TaSbF10 (P-1) was studied in r2SCAN+rVV10, where its √⟨u²⟩ per Cartesian component for Ta at 0 K equals 0.036 Å, its √⟨u²⟩ per Cartesian component for Sb at 0 K equals 0.037 Å and its √⟨u²⟩ per Cartesian component for F at 0 K equals 0.070 Å.
Within r²SCAN, Ca2GaGe3 (Fmmm, No. 69) is found to have a volume-normalized absorption cross section of a small nanosphere in water (400–700 nm) of 14 μm²/μm³ and a volume-normalized absorption cross section of a small nanosphere in water (700–1350 nm) of 9.8 μm²/μm³.